DFT results

| Formula | Symmetry | Case | Theory | Result |
|---|---|---|---|---|
| LiMg2Ti4VN8 | P-4m2 | double counting: following, bands: pbesol, kelvin: 600 | PBEsol+DMFT at 600 K | DMFT magnetic-ion character of the band-edge states (lesser of the two edge values, 0 if there is no gap or a broad band defines it) 0.00 % |
| As3 Cr1 V2 Zr3 | I4/mmm, tetragonal | double counting: fixed, bands: pbesol, kelvin: 600 | PBEsol+DMFT at 600 K with a fixed double counting | DMFT magnetic-ion character of the band-edge states (lesser of the two edge values, 0 if there is no gap or a broad band defines it) 0.00 % |
| Al7 Co2 Fe2 | C2/m, monoclinic | - | PBEsol+DMFT at 600 K with a fixed double counting | DMFT magnetic-ion character of the band-edge states (lesser of the two edge values, 0 if there is no gap or a broad band defines it) 0.00 %; average long-lived magnetic moment of the Fe atoms from DMFT 0.68 Bohr magnetons |
| O6 Sr3 Ti2 | I4/mmm, tetragonal | - | PBEsol+DMFT at 600 K | DMFT magnetic-ion character of the band-edge states (lesser of the two edge values, 0 if there is no gap or a broad band defines it) 0.00 % |
| Cr1 Ge2 | P4/mmm, tetragonal | double counting: fixed, bands: pbesol, kelvin: 600 | PBEsol+DMFT at 600 K with a fixed double counting | DMFT magnetic-ion character of the band-edge states (lesser of the two edge values, 0 if there is no gap or a broad band defines it) 0.00 % |
| Ga1 Mn2 V1 | Fm-3m, cubic | double counting: fixed, bands: r2scan, kelvin: 600 | r2SCAN+DMFT at 600 K with a fixed double counting | DMFT magnetic-ion character of the band-edge states (lesser of the two edge values, 0 if there is no gap or a broad band defines it) 0.00 % |
| Ta6Co16Ge7 | Fm-3m | - | r2SCAN+DMFT at 600 K with a fixed double counting | DMFT magnetic-ion character of the band-edge states (lesser of the two edge values, 0 if there is no gap or a broad band defines it) 0.00 % |
| Pd1 S4 V2 | C2/m, monoclinic | double counting: fixed, bands: pbesol, kelvin: 600 | PBEsol+DMFT at 600 K with a fixed double counting | DMFT magnetic-ion character of the band-edge states (lesser of the two edge values, 0 if there is no gap or a broad band defines it) 0.00 % |
| Co8 Ge1 | I4/mmm, tetragonal | double counting: fixed, bands: pbesol, kelvin: 600 | PBEsol+DMFT at 600 K with a fixed double counting | DMFT magnetic-ion character of the band-edge states (lesser of the two edge values, 0 if there is no gap or a broad band defines it) 0.00 % |
| Co1 Ge2 La1 | Cmcm, orthorhombic | - | PBEsol+DMFT at 600 K with a fixed double counting | DMFT magnetic-ion character of the band-edge states (lesser of the two edge values, 0 if there is no gap or a broad band defines it) 0.00 % |
| ZnMnTi2O6 | R3 | - | PBEsol+DMFT at 600 K | DMFT magnetic-ion character of the band-edge states (lesser of the two edge values, 0 if there is no gap or a broad band defines it) 1 % |
| Co1 Mg1 | Fd-3m, cubic | double counting: fixed, kelvin: 600 | PBEsol+DMFT at 600 K with a fixed double counting | DMFT magnetic-ion character of the band-edge states (lesser of the two edge values, 0 if there is no gap or a broad band defines it) 0.00 % |
| Co3 Ni1 | P6_3/mmc, hexagonal | - | PBEsol+DMFT at 600 K with a fixed double counting | DMFT magnetic-ion character of the band-edge states (lesser of the two edge values, 0 if there is no gap or a broad band defines it) 0.00 %; average long-lived magnetic moment of the Co atoms from DMFT 0.87 Bohr magnetons |
| Fe1 Hf1 Pd3 Sb4 Sc3 | R3m, rhombohedral | double counting: fixed, bands: pbesol, kelvin: 600 | PBEsol+DMFT at 600 K with a fixed double counting | DMFT magnetic-ion character of the band-edge states (lesser of the two edge values, 0 if there is no gap or a broad band defines it) 0.00 % |
| Co3 Fe4 Ni1 | Im-3m, cubic | double counting: fixed, bands: r2scan, kelvin: 600 | r2SCAN+DMFT at 600 K with a fixed double counting | DMFT magnetic-ion character of the band-edge states (lesser of the two edge values, 0 if there is no gap or a broad band defines it) 0.00 %; average long-lived magnetic moment of the Fe atoms from DMFT 2.38 Bohr magnetons |
| N4 Ti3 V1 | Pm-3m, cubic | double counting: fixed, bands: pbesol, kelvin: 600 | PBEsol+DMFT at 600 K with a fixed double counting | DMFT magnetic-ion character of the band-edge states (lesser of the two edge values, 0 if there is no gap or a broad band defines it) 0.00 % |
| Al1 Cr1 Hf3 V7 | P3m1, trigonal | double counting: fixed, bands: r2scan, kelvin: 600 | r2SCAN+DMFT at 600 K with a fixed double counting | DMFT magnetic-ion character of the band-edge states (lesser of the two edge values, 0 if there is no gap or a broad band defines it) 0.00 % |
| Mg2 S5 V3 | C2/m, monoclinic | double counting: following, bands: pbesol, kelvin: 600 | PBEsol+DMFT at 600 K | DMFT magnetic-ion character of the band-edge states (lesser of the two edge values, 0 if there is no gap or a broad band defines it) 82 % |
| Co2TiIn | Fm-3m | double counting: fixed, bands: r2scan, kelvin: 600 | r2SCAN+DMFT at 600 K with a fixed double counting | DMFT magnetic-ion character of the band-edge states (lesser of the two edge values, 0 if there is no gap or a broad band defines it) 0.00 % |
| As1 Ni1 V1 | Pnma, orthorhombic | double counting: fixed, bands: pbesol, kelvin: 600 | PBEsol+DMFT at 600 K with a fixed double counting | DMFT magnetic-ion character of the band-edge states (lesser of the two edge values, 0 if there is no gap or a broad band defines it) 0.00 % |
| Re1 Si1 Ti1 | P-62m, hexagonal | - | r2SCAN+DMFT at 600 K with a fixed double counting | DMFT magnetic-ion character of the band-edge states (lesser of the two edge values, 0 if there is no gap or a broad band defines it) 0.00 % |
| Fe6 Ga6 Sc1 | Immm, orthorhombic | double counting: fixed, bands: r2scan, kelvin: 600 | r2SCAN+DMFT at 600 K with a fixed double counting | DMFT magnetic-ion character of the band-edge states (lesser of the two edge values, 0 if there is no gap or a broad band defines it) 0.00 % |
| Pd5 Te1 | C2/m, monoclinic | - | PBEsol+DMFT at 600 K with a fixed double counting | DMFT magnetic-ion character of the band-edge states (lesser of the two edge values, 0 if there is no gap or a broad band defines it) 0.00 % |
| B4 Ca3 N3 Ni4 | I4/mmm, tetragonal | - | r2SCAN+DMFT at 600 K with a fixed double counting | DMFT magnetic-ion character of the band-edge states (lesser of the two edge values, 0 if there is no gap or a broad band defines it) 0.00 % |